Computed values

| compound | space group | method | mean Bader basin volume (Rb) [Å³] | mean Bader basin volume (Ce) [Å³] | mean Bader basin volume (Te) [Å³] | mean Bader basin volume (Se) [Å³] |
|---|---|---|---|---|---|---|
| RbCeTeSe | R3m | r²SCAN+rVV10 | 29.6 | 22.5 | 50.3 | 42.2 |